DFT results

crystal	space group	method	result
SrAgAs	P63/mmc	rev-vdW-DF2	conventional cell volume (Z = 2) 148.4 Å³
KGa3	I-4m2	DFT-r2SCAN	conventional cell volume 571.4 Å³; number of formula units Z 6
LiW2O4Br5	P-1	r²SCAN+rVV10	conventional cell volume 1064 Å³; number of formula units Z 4
AlSn	P-6m2	DFT (LDA)	conventional cell volume 129.4 Å³; number of atoms in the cell 6; volume per atom 21.57 Å³